Simulation summary

| Crystal | Symmetry | Case | Functional | Remark | Result |
|---|---|---|---|---|---|
| Ba1 Ge1 In2 Zn1 | Imm2, No. 44 | - | r²SCAN | - | interband ε2 (3 eV) 15; interband ε2 (5 eV) 5.0 |
| C2 Co1 Mn1 Y1 | I-4m2, No. 119 | - | r²SCAN | - | nearest neighbours (Co–C) 1.94 Å; nearest neighbours (Mn–C) 1.94 Å; nearest neighbours (Y–C) 2.87 Å |
| Ca3 In1 O1 | P6_3/mmc, No. 194 | - | r²SCAN | metallic, and in good metals electrons carry most of the heat | bulk over shear modulus 2.04; longitudinal sound speed 4.54 km/s; transverse sound speed 2.47 km/s; mean sound speed 2.76 km/s; Debye temperature 285 K; minimum lattice thermal conductivity 0.64 W/(m K) |
| AgZnIrF6 | P-31c | - | r²SCAN | - | distance to the next valence band 0.00 eV |
| Cu1 Ge1 Ti1 | Pnma, No. 62 | - | r²SCAN | - | absorption of a small sphere in water (400 to 700 nm) 13 μm²/μm³; absorption of a small sphere in water (700 to 1350 nm) 4.4 μm²/μm³ |
| CsCrCl3 | C2/c | at 300 K | r2SCAN+U+rVV10 | - | lattice thermal conductivity within one 100 nm grain (a) 0.55 W/(m K); lattice thermal conductivity within one 100 nm grain (b) 0.50 W/(m K); lattice thermal conductivity within one 100 nm grain (c) 1.1 W/(m K) |
| Ag1 Cu3 Ru2 | Amm2, No. 38 | at 1.5 GPa | PET-OMat-S (machine-learned potential) | - | lowest optical phonon at the zone centre (negative if imaginary) 54.58 cm⁻¹ |
| Cr1 Fe1 La1 P2 | I-4m2, No. 119 | - | r²SCAN | - | mean Bader charge (La) 1.51 e; mean Bader charge (Cr) 0.83 e; mean Bader charge (Fe) 0.27 e; mean Bader charge (P) -1.30 e |
| Sr3CaPt2 | C2/m | - | r²SCAN | - | elastic constant (C11) 48.3 GPa; elastic constant (C12) 23.7 GPa; elastic constant (C13) 14.9 GPa; elastic constant (C22) 47.0 GPa; elastic constant (C23) 17.4 GPa; elastic constant (C33) 50.6 GPa |
| Au2 Bi4 Sr1 | Cmmm, No. 65 | - | r2SCAN+rVV10 | - | elastic constant (C44) 6.2 GPa; elastic constant (C55) 35.1 GPa; elastic constant (C66) 8.3 GPa |
| C11H14OS | P-1 | - | r2SCAN + SOC | - | valence spin splitting 0.00 meV; valence spin splitting coefficient α 0.00 eV Å; conduction spin splitting 0.00 meV; conduction spin splitting coefficient α 0.00 eV Å |
| BaCuNiF6 | C2 | - | MACE-MPA-0 (machine-learned potential) | without LO-TO splitting | highest zone-center phonon 445 cm-1 |
| (Y0.75La0.25)2O3 | Ia-3, No. 206 | configurationally random alloy | r²SCAN | - | mixing energy 19.9 meV/atom; interaction parameter 0.265 eV per shared site; density 5.29 g/cm³; volume above Vegard's law 0.0 % |
| O5 Sn2 W1 | P2_1/c, No. 14 | (010) surface, O-terminated, with Sn beneath | r2SCAN+rVV10 | - | surface energy 0.20 J/m2 |
| Ce1 Cl2 Ge1 La1 | P3m1, No. 156 | - | r2SCAN+rVV10 shifted to the HSE06 gap | - | refractive index at 589 nm (across c) 2.75; refractive index at 589 nm (along c) 3.32 |
| ScInSe3 | Cmc21 | - | HSE06+D3 | - | formation energy -1.25 eV/atom |
| Al3 Pt4 Si1 Sr2 | P-4m2, No. 115 | - | r²SCAN | - | reflectance (450 nm) 55 %; reflectance (550 nm) 60 %; reflectance (633 nm) 62 %; reflectance (650 nm) 63 % |
| B4 Fe3 Mg1 | Cmcm, No. 63 | - | r²SCAN | - | nearest neighbours (B–B) 1.88 Å; nearest neighbours (Fe–B) 2.04 Å; nearest neighbours (Mg–B) 2.48 Å |
| As4 Si2 Sr3 | C2/c, No. 15 | vacant As site, site 8f at 0.24 0.43 0.25, in the growth that favours it most | r2SCAN+rVV10 with HSE06 band edges | further charges may be stable | formation energy with Fermi level at valence band top (charge +3) 1.02 eV; formation energy with Fermi level at valence band top (charge +2) 0.96 eV; formation energy with Fermi level at valence band top (charge +1) 0.86 eV; formation energy with Fermi level at valence band top (charge 0) 2.33 eV |
| Br1 Cs4 H3 | Pmmm, No. 47 | - | rMS-RPBEl | doubtful | electron effective mass 0.66 m_e |
| Na2Ca3B5O8(SO4)2(OH)2Cl | C2/c | - | r²SCAN | - | rms displacement at 298 K (Na, a) 0.131 Å; rms displacement at 298 K (Na, b) 0.146 Å; rms displacement at 298 K (Na, c) 0.144 Å; rms displacement at 298 K (Ca, a) 0.090 Å; rms displacement at 298 K (Ca, b) 0.095 Å; rms displacement at 298 K (Ca, c) 0.089 Å |
| K2NiF4-type Sr2HfO4 | - | holes | r2SCAN + SOC | - | highest power factor over relaxation time (300 K) 22 ×10¹⁰ W/(m K² s); highest power factor over relaxation time (600 K) 39 ×10¹⁰ W/(m K² s); highest power factor over relaxation time (900 K) 45 ×10¹⁰ W/(m K² s) |
| In1 Mg1 | Fd-3m, No. 227 | (111) surface | r²SCAN | - | surface energy 0.49 J/m2 |
| Ir1 O6 Rb4 | R-3c, No. 167 | - | r²SCAN | - | states at the Fermi level per eV per atom of its element (Ir 5d) 0.97; states at the Fermi level per eV per atom of its element (O 2p) 0.30 |